Calculations on Mn2Fe5O2N6 [R3m] with r2SCAN yield a net magnetisation of 0.00 μB per formula unit.
Calculations on the Eu-Pt-Ga-Al compound EuPt6Ga2Al4 [Immm] with PBE+U (remark: another spin order may be lower) yield a magnetic moment of 7.0 μB per formula unit.
With r2SCAN, we obtain for bismuth orthoniobate (BiNbO4) [Imm2] a total magnetic moment of 0.00 μB per formula unit.
Calculations on CoPO3F·3H2O [P-1] with r2SCAN+U+rVV10 yield a total spin moment of 0.00 μB/formula unit.
Calculations on KCo2Se3 [P21/m] with r2SCAN yield a net moment of 0.00 μB/formula unit.
With PBE, we obtain for the uranium osmium silicide U4Os7Si6 [Im-3m] a magnetic moment of 2.31 μB per formula unit.
Calculations on C10H8MnN6O4S2 [P-1] with r2SCAN+rVV10 yield a net magnetic moment of 0.00 μB/formula unit.
Calculations on BiAsO4 [I41/a] with r2SCAN+rVV10 yield a total spin moment of 0.00 μB per formula unit.
Calculations on the Fe-Pd-Co compound FePd6Co [P4/mmm] with PBEsol yield a magnetic moment of 7.17 μB per formula unit.
With PBEsol, we obtain for LaCBr [C2/m] a total spin moment per formula unit of 0.00 μB.
With PBEsol+SOC, we obtain for the gadolinium cobalt carbide GdCoC2 [Cc] (remark: another spin order may be lower) a total spin moment of 6.97 μB/formula unit.
With PBEsol, we obtain for Ga3CuNi2Y6Lu6Ge6 [P21/m] a magnetic moment of 0.00 μB/formula unit.
Calculations on NiLiNaCsO2 [I-4m2] with HSE06 (remark: another spin order may be lower) yield a net magnetic moment of 1.00 μB/formula unit.
Calculations on K4RbIO6 [Cm] with r2SCAN yield a magnetic moment of 0.00 μB/formula unit.
With r2SCAN+rVV10, we obtain for CrVO4-type indium(III) phosphate [Cmcm] a total magnetic moment of 0.00 μB per formula unit.
Calculations on chromium orthoniobate (CrNbO4) [Cmcm] with PBE (remark: not the ground state) yield a total magnetic moment of 3.0 μB per formula unit.
With r2SCAN, we obtain for In8C [P42/mcm] a total spin moment per formula unit of 0.00 μB.
With r2SCAN+rVV10, we obtain for Cd(OH)Cl [P63mc] a magnetic moment of 0.00 μB/formula unit.
With r2SCAN+U, we obtain for FeSb2O6 [P42/mnm] a net magnetic moment of 0.00 μB/formula unit.
With r2SCAN, we obtain for the tungsten phosphide W2P [P21/m] a magnetic moment of 0.00 μB per formula unit.
Calculations on Ti4GeSi3 [P21/m] with PBEsol yield a total magnetic moment of 0.00 μB/formula unit.
Calculations on Ba2SbVO6 [Pm] with PBEsol (remark: doubtful: the k-mesh, or the interpolation on it, may be too coarse; another spin order may be lower) yield a magnetic moment of 0.69 μB per formula unit.
With r2SCAN, we obtain for AgSiBTe4 [I-4] a total magnetic moment per formula unit of 0.00 μB.
Calculations on the tantalum chromium nitride Ta2CrN3 [P-6] with TPSS (remark: another spin order may be lower) yield a total spin moment per formula unit of 1.17 μB.
Calculations on the Fe-Pt-Ni compound Fe2PtNi [P4/mmm] with LDA yield a net magnetic moment of 6.32 μB/formula unit.
With HSE06, we obtain for Rh2O3(II)-type iron sesquioxide (remark: other calculations of this phase find no net moment) a magnetic moment per formula unit of 10.0 μB.
Calculations on the Cr-Rh-Pt compound Cr2Rh3Pt4 [C2/m] with PBEsol (remark: not the ground state) yield a net moment per formula unit of 2.65 μB.
With AM05, we obtain for Ni2V2CaBaSb4 [C222] (remark: another spin order may be lower) a magnetic moment of 2.39 μB per formula unit.
With r2SCANh, we obtain for LaNbO4 [Cmc21] a total spin moment per formula unit of 0.00 μB.
Calculations on tetragonal caesium azide with r2SCAN yield a magnetic moment of 0.00 μB per formula unit.
Calculations on CaMn2B2O7 [R32] with PBE+U (remark: another spin order may be lower) yield a total spin moment of 8.00 μB/formula unit.
With r2SCANh, we obtain for stannite CZSiS [I-42m] a magnetic moment per formula unit of 0.00 μB.